Computed values

According to r2SCAN, Yb3Cu4Ge4 (Immm) has a net spin moment of 0.09 μB per atom.

According to r²SCAN+rVV10, Al2CS (Pna21) has a net spin moment of 0.00 μB per atom.

At the r²SCAN+rVV10 level, YMnIr2Al (I-4m2) (remark: not the ground state) shows a net spin moment of 0.78 μB per atom.

According to r2SCAN, Ca3FeRuO8 (R3m) (using the Ba3FeRuO8 cell parameters) has a net spin moment of 0.46 μB per atom.